Computed values

monoclinic CaPr2Pd2 (C2/m) by r2SCAN meta-GGA => unit-cell volume (20 atoms) 544.0 Å³
monoclinic Cu2GeO3 (C2/c) by HSE06 hybrid DFT => volume of the unit cell 590.9 Å³, number of formula units Z 8
Ba7Ca8SnO16 (Pmn21) by r2SCAN0 => conventional cell volume (Z = 2) 1119 Å³
tetragonal CsO2 by WC => unit cell volume 131.9 Å³, number of formula units Z 2
tetragonal Ti2ZnGa (P4/mmm) by r2SCAN meta-GGA => volume of the conventional unit cell 62.08 Å³, number of atoms in the cell 4
rhombohedral ordered AuAl0.5Ga0.5O2 (R-3m) by PET-OMat-S (machine-learned potential) => conventional cell volume (hexagonal axes, 24 atoms) 287.6 Å³
tetragonal NaCl (I4/mmm) by GGA-PBEsol => unit cell volume (4 atoms) 88.78 Å³
tetragonal LiMg2GaS4 (I-4) by HSEsol => unit-cell volume 334.6 Å³, number of formula units Z 2, volume per atom 20.91 Å³
triclinic ordered InI0.5Br0.5 (P-1) by optPBE-vdW (remark: doubtful: this method may have relaxed the cell to another structure than the given one) => cell volume V (8 atoms) 343.5 Å³
orthorhombic BiGaTe2H2 (Pmm2) by GGA-PBE => unit-cell volume 141.3 Å³, number of formula units Z 1, volume per atom 23.55 Å³
BaMgSeTe (R3m) by GGA-PBEsol => unit cell volume (hexagonal axes) 361.6 Å³, number of formula units Z 3
tetragonal Sr2RuFeO6 (P4/mmm) by PET-OMat-S (machine-learned potential) => unit-cell volume 124.0 Å³, number of formula units Z 1
orthorhombic SnGe2 (Imm2) by GFN1-xTB (tight binding) => volume of the conventional unit cell (Z = 4) 320.5 Å³
rhombohedral B2PAs (R3m) by GGA-PBEsol => unit cell volume (hexagonal axes) 150.9 Å³, number of formula units Z 3
B2 LiPd by GGA-PBEsol => unit cell volume (2 atoms) 25.38 Å³, volume per atom 12.69 Å³
C10H8N2S2 (P21/c) by r2SCAN+D3(BJ) => cell volume 464.2 Å³, number of atoms in the cell 44